Simulation summary

Crystal	Space group	Method	Separation between the self-trapped electron level and the bottom of the conduction band [eV]	Electron self-trapping energy [eV]	Energy gain from electron self-localization on a metal or metalloid atom [eV]
magnesium orthotellurate	R3̄, rhombohedral	r2SCAN+rVV10	2.00	0.40	0.40